Computed values

formula	symmetry	case	theory	mean hole mass in HSE06 [mₑ]
CaCdSi2As4	I-4	carriers: holes	HSE06 with spin-orbit coupling where it matters, averaged at 300 K, over all directions	0.25
Zr4TeS11	Pm	carriers: holes	HSE06 with spin-orbit coupling where it matters, averaged at 300 K, over all directions	0.53